- rhombohedral RbLaS2(10-14)/cuprite Cu2O(110) junction: r2SCAN+rVV10 with HSE06 band edges valence offset (film less substrate) -0.798 eV, conduction offset (film less substrate) 0.678 eV
- MnSnSb2O8 [Cmmm]: r2SCAN+U log moment slope with log volume 0.04, hydrostatic bulk modulus 178 GPa
- MgHg4STe4 [I-4m2], at a pressure of 1.5 GPa: DFT (PBEsol) (remark: without LO-TO splitting) top optical phonon 278 cm⁻¹
- Mg3SSe2 [Immm]: BEEF-vdW calculated band gap 2.1 eV
- MgAl2SiN4 [I-42m], vacancy on the N sublattice, growth conditions most conducive to defect formation: r2SCAN with HSE06 band edges formation energy with Fermi level at valence band top (charge +3) -2.25 eV, formation energy with Fermi level at valence band top (charge +2) -1.60 eV, formation energy with Fermi level at valence band top (charge +1) -0.56 eV, formation energy with Fermi level at valence band top (charge 0) 3.39 eV, formation energy with Fermi level at valence band top (charge -1) 8.01 eV
- NiIn2Sb3 [Amm2]: r2SCAN+rVV10 net moment 0.0 μB per atom
- Ti3Au3Zn3Al2Ga [P-1]: BEEF-vdW (remark: doubtful: it includes the strain energy of another functional's geometry) energy of formation -0.3 eV per atom
- K2CdO2 [Pbcn], substitutional Cl on the O site: r2SCAN with HSE06 band edges transition level above valence band (+1/0) 2.67 eV, transition level below conduction band (+1/0) 0.06 eV
- film of 3C-Ag(111) on orthorhombic NiSi(111): r2SCAN+rVV10 work of separation 2.40 J/m², shortest distance across 2.45 Å, contact potential 0.0903 eV
- CrThS3 (001) surface [Pnma], outermost layer S, subsurface 2 Cr, from the bulk band edges: DFT (r2SCAN) surface ionization energy 4.1 eV
- diyttrium trisulfide [P-4m2]: hybrid DFT (HSE06) calculated least direct gap 1.41 eV [measured: Y2S3 (monoclinic, P21/m): band gap = 2.58 eV]
- RuPSe [P21/c], Ru vacancy, in the growth that favours it most: r2SCAN with HSE06 band edges (remark: further charges may be stable) formation energy with Fermi level at valence band top (charge +4) 2.49 eV, formation energy with Fermi level at valence band top (charge +3) 2.37 eV, formation energy with Fermi level at valence band top (charge +1) 2.11 eV, formation energy with Fermi level at valence band top (charge 0) 2.51 eV, formation energy with Fermi level at valence band top (charge -1) 3.13 eV, formation energy with Fermi level at valence band top (charge -2) 3.85 eV
- Mo2RhC [P63/mmc]: DFT (r2SCAN) energy of formation -0.1 eV per atom
- Pd5AuGe (100) surface [P4/mmm], outermost layer a half-occupied layer of Pd2Au, subsurface Pd3Ge: DFT (r2SCAN) work function 4.8 eV
- Pt5Ag6 [Cm]: WC density of states within about 0.4 eV of the Fermi level 0.567 states/eV per atom
- RbCdIn6 [P4/mmm]: DFT (r2SCAN) interband ε2 (0.5 eV) 110, interband ε2 (0.75 eV) 70, interband ε2 (1 eV) 41, interband ε2 (1.25 eV) 30, interband ε2 (1.5 eV) 27, interband ε2 (2 eV) 18
- CaMnF6 [R-3], +1% isotropic strain within the (0001) plane: hybrid DFT (HSE06) net moment 0.4 μB per atom
- UAmS3 [Pnma]: DFT (r2SCAN) site moments (U) 2.19 μB, site moments (Am) 6.21 μB
- Pt5GaAs [P4/mmm]: DFT (r2SCAN) energy of formation -0.4 eV per atom
- cesium manganese(II) hexacyanoferrate(II) [Fm-3m]: DFT (r2SCAN) Curie temperature 4.0 K, mean field temperature 5.0 K, Curie Weiss temperature 5.0 K, magnon bandwidth 0.69 meV, spin wave stiffness 4.7 meV Å², exchange stiffness 0.03 pJ/m
- ScTi2InN [P4/mmm]: DFT (r2SCAN) field gradient Vzz (Sc) -4.98 ×10²¹ V/m², field gradient's asymmetry (Sc) 0.00, quadrupole coupling size (Sc) 26.5 MHz, highest NQR line (Sc) 5.68 MHz, field gradient Vzz (Ti) -8.10 ×10²¹ V/m², field gradient's asymmetry (Ti) 0.12
- VMn3Pd12 [P4/mmm]: DFT (r2SCAN) mean Bader charge (V) 1.30 e, mean Bader charge (Mn) 0.96 e, mean Bader charge (Pd) -0.35 e
- C11H13N3O9Zn [P-1]: r2SCAN+rVV10 shear modulus 9.4 GPa, Young's modulus 24.7 GPa, Poisson ratio 0.32, density 1.89 g/cm³, hydrostatic bulk modulus 16.0 GPa, universal anisotropy index 5.4
- Ra2BaIrO6 [P-1]: hybrid DFT (HSE06) calculated band gap 1.9 eV
- SnAsS [P-1]: TASK calculated band gap 1.2 eV
- Pd4Ge [Cmmm]: DFT (r2SCAN) (remark: metallic, and in good metals electrons carry most of the heat) bulk over shear modulus 3.22, longitudinal sound speed 4.70 km/s, transverse sound speed 2.20 km/s, mean sound speed 2.48 km/s, Debye temperature 294 K, minimum lattice thermal conductivity 0.80 W/(m K)
- metaboric acid [Pna21]: DFT (r2SCAN) largest coupling of a longitudinal thickness vibration 32.8 %, largest longitudinal piezoelectric strain coefficient 19.2 pC/N, largest longitudinal piezoelectric stress coefficient 2.42 C/m², largest transverse coefficient e31,f of a clamped film 1.72 C/m², largest longitudinal piezoelectric voltage coefficient 144.9 mV m/N, largest harvesting figure e31,f²/ε 26.2 GPa
- strontium nitride bromide [R3m], in the unit cell of Ca2NBr: hybrid DFT (HSE06) calculated smallest direct gap 2.811 eV
- NiPt3Ge4Te4 [R3]: r2SCAN+rVV10 density 9.98 g/cm³, energy above competing phases 46 meV/atom, cohesive energy 4.52 eV/atom, states at Fermi level 0.05 per eV per atom
- orthorhombic iron disilicide: LAK energy of formation 0.0 eV per atom [measured: formation enthalpy = -18.6 kcal/mol (298 K)]
- YCu2 [Imma]: DFT (r2SCAN) permittivity at 633 nm (ε1) -14, permittivity at 633 nm (ε2) 12
- Zn2NiAsO6 [C2/c]: r2SCAN+U bulk over shear modulus 2.84, longitudinal sound speed 6.65 km/s, transverse sound speed 3.26 km/s, mean sound speed 3.66 km/s, Debye temperature 501 K, minimum lattice thermal conductivity 1.5 W/(m K)